CaMgNiGa2 (space group P4/mmm, no. 123) | GGA-PBEsol | unit cell volume: 98.73 Å³ | number of atoms in the cell: 5
TiCo2In (space group Fm-3m, no. 225) | OFR2 | unit-cell volume: 215.9 Å³ | number of formula units Z: 4